{"compound": "Li₃Mg₁₃", "space_group": "#38", "method": "r2SCAN meta-GGA", "Bader volume averaged over Li sites [Å3]": 4.3, "Bader volume averaged over Mg sites [Å3]": 24.5}
{"compound": "YCu₂Ga₅", "space_group": "#71", "method": "r2SCAN meta-GGA", "volume-normalized absorption cross section of a small nanosphere in water (400–700 nm) [μm²/μm³]": 9.3, "volume-normalized absorption cross section of a small nanosphere in water (700–1350 nm) [μm²/μm³]": 3.1}
{"compound": "Sr₂Cu₂Al₃", "space_group": "#12", "method": "r2SCAN meta-GGA", "absorptive part of the interband relative permittivity at 3 eV": 9.9, "absorptive part of the interband relative permittivity at 5 eV": 5.0}
{"compound": "Cs₃TcH₈", "space_group": "#121", "method": "r2SCAN+SOC", "band gap E_g including spin-orbit coupling (r2SCAN) [eV]": 2.21}
{"compound": "Bi2CoO5", "space_group": "Cmc21", "method": "r2SCAN+U+rVV10", "ρ_calc [g cm⁻³]": 8.06, "energy relative to competing phases [meV per atom]": 106}
{"compound": "YScMgAl", "space_group": "#216", "method": "r2SCAN meta-GGA", "ε′(633 nm)": -2.5, "imaginary relative permittivity (2nk) at 633 nm": 24}
{"compound": "BaCaHgSb₂", "space_group": "#36", "method": "r2SCAN+rVV10", "E_f [eV/atom]": -1.00}
{"compound": "Zr3Pt3Sb4", "space_group": "I-43d", "system": "compare: mixture", "method": "BEEF-vdW against the same mixture relaxed again", "formation energy from competing phases (BEEF-vdW) [meV per atom]": 50}
{"compound": "P impurity in Cu", "method": "r2SCAN meta-GGA", "concentration derivative of the stacking fault energy [mJ/m² per at.%]": -7.39, "stacking fault energy (SFE) of the pure host [mJ/m²]": 51.1, "change in crystal volume due to one solute atom [Å3]": 1.30}
{"compound": "LiZnBeAlO₄", "space_group": "#82", "method": "r2SCAN+rVV10", "E_f [eV/atom]": -2.63}
{"compound": "AlCrRhO6", "space_group": "P42nm", "method": "r2SCAN meta-GGA", "nearest-neighbour bond length d(Cr–O) [Å]": 1.87, "nearest-neighbour bond length d(Al–O) [Å]": 1.88, "nearest-neighbour bond length d(Rh–O) [Å]": 1.94}
{"compound": "Zr₂TiCo₃Cu₆", "space_group": "#69", "system": "(001) biaxial strain, ε = +0.8%", "method": "GAM", "electronic density of states near the Fermi level (within about 0.4 eV) [states/eV per atom]": 0.376}
{"compound": "CsAlF4", "space_group": "P-62m", "system": "at 300 K", "method": "r2SCAN meta-GGA", "median speed of the phonons responsible for heat conduction along the easiest heat-flow direction [km s⁻¹]": 2.3, "median lifetime of phonons carrying heat along the best-conducting direction [ps]": 0.95}
{"compound": "MnV₂O₆", "space_group": "#15", "method": "r2SCAN+U", "CBM effective mass [m_0]": 4.90}
{"compound": "Pd12Ga3Sb", "space_group": "P4/mmm", "method": "r2SCAN meta-GGA", "nearest-neighbour bond length d(Pd–Ga) [Å]": 2.71, "distance between nearest palladium atoms [Å]": 2.74, "nearest-neighbour bond length d(Pd–Sb) [Å]": 2.78}
{"compound": "HfCo₂Si₂(101)", "space_group": "#139", "system": "half a plane of Hf termination above Co", "method": "r2SCAN meta-GGA", "outward relaxation of surface Hf atoms relative to the slab center [Å]": -0.34}